crystal; space group; method; remark; result
cubic AgAt; F-43m; r2SCAN+rVV10; -; enthalpy of formation -0.09 eV/atom
fcc Au(110)/cubic CdS(110) junction; -; r2SCAN+rVV10; this method failed a lab check: work of separation; interface separation energy 1.16 J/m^2
tetragonal NpK3O2F5; I4_1/amd; HSE; -; computed smallest direct gap 3.99 eV
Ni6In2N; P4/mmm; r²SCAN; -; "absorption cross section per particle volume (C_abs/V) for a small sphere immersed in water, 400 to 700 nm 18 μm²/μm³; absorption cross section per particle volume (C_abs/V) for a small sphere immersed in water, 700 to 1350 nm 6.3 μm²/μm³"
Zr2Fe3Si; P63/mmc; r²SCAN; -; "Zr 4d electron count per atom (filled states) 3.2; DOS-weighted average of E − EF over occupied Zr 4d states -2.32 eV; Fe 3d electron count per atom (filled states) 6.8; DOS-weighted average of E − EF over occupied Fe 3d states -2.42 eV; Si 3p electron count per atom (filled states) 3.2; DOS-weighted average of E − EF over occupied Si 3p states -3.70 eV"
orthorhombic calcium magnesium tungsten nitride CaMg2WN4; Pmn2_1; r²SCAN; -; "electric field gradient Vzz at Ca -2.47 ×10²¹ V/m²; asymmetry parameter η of the Ca EFG tensor 0.11; absolute value of the nuclear quadrupole coupling constant of calcium 2.44 MHz; highest Ca NQR frequency 0.522 MHz; electric field gradient Vzz at Mg 0.62 ×10²¹ V/m²; asymmetry parameter η of the Mg EFG tensor 0.19"
Cs4Mo5O15(P2O7); C2221; r²SCAN; -; "convex hull distance ΔE_hull 0.0 meV/atom; cohesive energy 5.33 eV/atom; ρ 3.82 g/cm^3"
trigonal hafnium titanium tin carbide HfTiSnC; P-3m1; r²SCAN; -; enthalpy of formation -0.80 eV/atom
orthorhombic lithium lead chloride LiPbCl3; Cmcm; r²SCAN; -; "modulus of elasticity in shear 17 GPa; elastic modulus (E) 43 GPa"
orthorhombic hafnium cobalt nitride Hf3CoN; Cmcm; r²SCAN; -; "stiffness coefficient c11 343 GPa; stiffness coefficient c12 113 GPa; stiffness coefficient c13 98.6 GPa; stiffness coefficient c22 295 GPa; stiffness coefficient c23 115 GPa; stiffness coefficient c33 330 GPa"
BiAuCl6; P-1; r2SCAN+rVV10; -; "stiffness coefficient c44 8.1 GPa; stiffness coefficient c55 5.5 GPa; stiffness coefficient c66 15.8 GPa; stiffness coefficient c14 -1.4 GPa; stiffness coefficient c15 1.0 GPa; stiffness coefficient c16 -1.2 GPa"
triclinic RbSe3S; P-1; r2SCAN+rVV10; -; "electric field gradient Vzz at Rb 2.28 ×10²¹ V/m²; asymmetry parameter η of the Rb EFG tensor 0.46; absolute value of the nuclear quadrupole coupling constant of rubidium 7.35 MHz; highest Rb NQR frequency 3.80 MHz; electric field gradient Vzz at S 19.5 ×10²¹ V/m²; asymmetry parameter η of the S EFG tensor 0.80"